Simulation summary

[HSE06 hybrid DFT] HfZrTi2Si2 (Cm): unit-cell volume = 206.3 Å³, number of formula units Z = 2, volume per atom = 17.19 Å³